{"compound": "K4Li2AlGaP4", "space_group": "I222, no. 23", "method": "hybrid DFT (HSE06)", "unit cell volume [Å³]": 555.0, "number of formula units Z": 2, "volume per atom [Å³]": 23.12}
{"compound": "Cs3B3O4(OH)4·2H2O", "space_group": "Cmc21, no. 36", "method": "DFT (r2SCAN)", "unit cell volume [Å³]": 1140, "number of formula units Z": 4}
{"compound": "tiemannite (HgSe)", "method": "DFT (PBEsol)", "unit cell volume (Z = 4) [Å³]": 232.1}
{"compound": "ZrTiPd", "space_group": "P4/nmm, no. 129", "method": "PET-OMAD-S (machine-learned potential)", "remark": "doubtful: it relaxed to a cell whose proportions differ from the given one's by over 8%", "volume of the conventional unit cell [Å³]": 104.7, "number of atoms in the cell": 6}
{"compound": "Pd3Mg2In", "space_group": "P-3m1", "method": "PET-OMAD-S (machine-learned potential)", "cell volume V [Å³]": 96.41, "number of atoms in the cell": 6, "volume per atom [Å³]": 16.07}
{"compound": "Sn3WO8", "space_group": "Immm, no. 71", "method": "DFT (PBE)", "cell volume V [Å³]": 306.2, "number of formula units Z": 2}
{"compound": "LiWO3", "space_group": "R3c, no. 161", "method": "r²SCAN+rVV10", "cell volume (hexagonal axes, Z = 6) [Å³]": 308.1, "volume per atom [Å³]": 10.27}
{"compound": "CrPaTcO6", "space_group": "P312, no. 149", "method": "r²SCAN+U", "unit-cell volume (Z = 1) [Å³]": 108.3}
{"compound": "EuCl2·2H2O", "space_group": "C2/m, no. 12", "method": "r²SCAN+rVV10", "conventional cell volume [Å³]": 287.3, "number of atoms in the cell": 18}
{"compound": "Al3CrO6", "space_group": "R3", "method": "r²SCAN+U", "conventional cell volume (hexagonal axes) [Å³]": 264.6, "number of atoms in the cell": 30, "volume per atom [Å³]": 8.820}
{"compound": "SrNbF7", "space_group": "P21/m, no. 11", "method": "r²SCAN+D3(BJ)-ATM", "conventional cell volume [Å³]": 233.2, "number of atoms in the cell": 18, "volume per atom [Å³]": 12.95}
{"compound": "SrAgPtSi2", "space_group": "I-4m2, no. 119", "method": "rMS-RPBEl", "conventional cell volume (10 atoms) [Å³]": 192.0}
{"compound": "La2CuAu3Sb4", "space_group": "P-4m2, no. 115", "method": "DFT (PBEsol)", "conventional cell volume (Z = 1) [Å³]": 239.6, "volume per atom [Å³]": 23.96}
{"compound": "PbGe2Se3", "space_group": "Cmcm, no. 63", "method": "hybrid DFT (HSE06)", "cell volume V [Å³]": 598.9, "number of formula units Z": 4}
{"compound": "La2LuSbO7", "space_group": "Imma, no. 74", "method": "DFT (r2SCAN)", "volume of the conventional unit cell [Å³]": 633.2, "number of atoms in the cell": 44}
{"compound": "Mg2Cu2Al", "space_group": "Immm", "method": "DFT (r2SCAN)", "cell volume V [Å³]": 161.9, "number of formula units Z": 2}
{"compound": "HfWN2", "space_group": "P-6m2, no. 187", "method": "SevenNet-0 (machine-learned potential)", "cell volume V (4 atoms) [Å³]": 42.59, "volume per atom [Å³]": 10.65}
{"compound": "CrRuO5", "space_group": "P-1, no. 2", "method": "r²SCAN+rVV10", "unit cell volume [Å³]": 659.7, "number of atoms in the cell": 56, "volume per atom [Å³]": 11.78}
{"compound": "Lu2O3", "space_group": "Pbcn, no. 60", "method": "DFT (PBE)", "unit cell volume [Å³]": 269.6, "number of atoms in the cell": 20, "volume per atom [Å³]": 13.48}
{"compound": "HfMoCN", "space_group": "P3m1, no. 156", "method": "DFT (LDA)", "unit cell volume (4 atoms) [Å³]": 42.91, "volume per atom [Å³]": 10.73}
{"compound": "RuCu2Al", "space_group": "Fm-3m", "method": "DFT (PBEsol)", "conventional cell volume [Å³]": 200.9, "number of formula units Z": 4, "volume per atom [Å³]": 12.56}
{"compound": "Ga2O3", "space_group": "P63/mmc", "method": "MACE-MPA-0+D3(BJ) (machine-learned potential)", "unit cell volume [Å³]": 104.1, "number of atoms in the cell": 10}
{"compound": "NiAs-type IrSn", "space_group": "P63/mmc, no. 194", "method": "DFT (r2SCAN)", "cell volume (4 atoms) [Å³]": 77.64, "volume per atom [Å³]": 19.41}
{"compound": "AlB2-type HoB2", "method": "DFT (PBE)", "conventional cell volume [Å³]": 35.73, "number of formula units Z": 1}
{"compound": "BaAuPb3", "space_group": "I4mm", "method": "DFT (PBEsol)", "unit cell volume (10 atoms) [Å³]": 309.0}
{"compound": "Mg2STe", "space_group": "R3m", "method": "mBEEF", "unit-cell volume (hexagonal axes, 12 atoms) [Å³]": 333.0}
{"compound": "Y2Al3Ge", "space_group": "R-3m, no. 166", "method": "DFT (r2SCAN)", "unit cell volume (hexagonal axes) [Å³]": 356.0, "number of formula units Z": 3}
{"compound": "Ra2AcAg5S6", "space_group": "C2/m, no. 12", "method": "r²SCAN+rVV10", "cell volume V (28 atoms) [Å³]": 689.6}
{"compound": "MgHgSeTe", "space_group": "Pmm2, no. 25", "method": "MS2", "cell volume V [Å³]": 122.7, "number of formula units Z": 1}
{"compound": "InSnO2", "space_group": "R-3m, no. 166", "method": "DFT (LDA)", "volume of the unit cell (hexagonal axes) [Å³]": 184.4, "number of atoms in the cell": 12, "volume per atom [Å³]": 15.37}
{"compound": "Sr6SiO8", "space_group": "Fm-3m, no. 225", "method": "DFT (PBEsol)", "volume of the unit cell [Å³]": 965.3, "number of atoms in the cell": 60}
{"compound": "VWC2", "space_group": "Pmm2, no. 25", "method": "DFT (r2SCAN)", "unit cell volume (4 atoms) [Å³]": 39.54}